First-principles data

K2Pt4Si (I-4m2)
functional: r²SCAN
conventional cell volume: 341.0 Å³
number of atoms in the cell: 14

NbCoPtSi2 (I-4m2)
functional: PBEsol
cell volume V (Z = 2): 138.3 Å³
volume per atom: 13.83 Å³

Zn3SnTe4 (P4/mmm)
functional: PBE
unit cell volume (Z = 1): 210.7 Å³

TiNiZnIn (F-43m)
functional: optB88-vdW
cell volume (Z = 4): 246.1 Å³

Hf2SbAsBi2 (P4mm)
functional: PET-OMat-S (machine-learned potential)
cell volume V: 152.1 Å³
number of atoms in the cell: 6

Al4NAs3 (Amm2)
functional: PET-OMAD-S (machine-learned potential)
unit cell volume: 306.7 Å³
number of atoms in the cell: 16

AgInGa4S4Se4 (P-42m)
functional: r²SCAN+D4
unit cell volume: 332.2 Å³
number of atoms in the cell: 14

GeSi2 (Imma)
functional: r²SCAN
unit cell volume (Z = 4): 251.4 Å³
volume per atom: 20.95 Å³

A15 Mo3Si (Pm-3n)
functional: PET-OMAD-S (machine-learned potential)
conventional cell volume: 114.8 Å³
number of atoms in the cell: 8
volume per atom: 14.35 Å³

marcasite iron ditelluride (Pnnm)
functional: r²SCAN
unit cell volume: 126.9 Å³
number of formula units Z: 2

Sc2TiPt3 (Immm)
functional: r²SCAN
unit cell volume: 210.6 Å³
number of atoms in the cell: 12

anyuiite (Pb2Au)
functional: MACE-MPA-0 (machine-learned potential)
unit cell volume: 323.0 Å³
number of atoms in the cell: 12

cubic perovskite caesium calcium chloride
functional: RPBE
volume of the unit cell: 175.8 Å³
number of atoms in the cell: 5
volume per atom: 35.15 Å³

C12H18CdN10O10P2 (P-1)
functional: r²SCAN+rVV10
unit-cell volume (Z = 1): 513.0 Å³
volume per atom: 9.680 Å³

Ba3La2Co3Te4 (R-3m)
functional: r²SCAN
unit-cell volume (hexagonal axes, Z = 3): 1210 Å³

Li2PbIn (P4/mmm)
functional: PBE+D3
unit cell volume (4 atoms): 80.72 Å³
volume per atom: 20.18 Å³